DFT results

Crystal, Space group, System, Method, Result
monoclinic CuFe₂Na₂O₆, C2, -, r2SCAN, computed bandgap 0.2 eV
rock salt HLi, -, at 20 GPa, GW (G0W0 from LDA), computed bandgap 4.2 eV
orthorhombic BrScSe, Pmmn, -, r2SCAN with spin-orbit coupling, "VBM spin splitting (r2SCAN) 0.000 meV; Rashba parameter at the VBM (r2SCAN) 0.00 eV Å; r2SCAN spin splitting at the conduction band minimum 0.000 meV; αR (CBM, r2SCAN) 0.00 eV Å; ΔE_valley (VBM, r2SCAN) 0.000 meV"
trigonal Be₂Ge₂Hf, P3̄m1, -, r2SCAN, net magnetization 0.0 μ_B/atom
orthorhombic ClOV, Pmmn, "atomically thin sheet, 2-layer stack", r2SCAN+D3(BJ), cleavage energy 0.3 J/m2
rhombohedral Ca₂N, R3̄m, +0.75% equibiaxial strain in (0001), PET-OMAD-S (machine-learned potential), lowest Γ-point phonon frequency excluding acoustic modes (imaginary reported as negative) 174.5 cm-1
orthorhombic Cu₂Gd, Imma, -, PBE, formation energy per atom -0.3 eV atom⁻¹
tetragonal Ag₂BaSbSn, I4mm, -, PBEsol, formation energy per atom -0.5 eV atom⁻¹